When AlNa₂H₅ (P4/mmm, no. 123) is calculated with HSE06 hybrid DFT, the unit cell volume is 97.22 Å³ and the number of atoms in the cell is 8.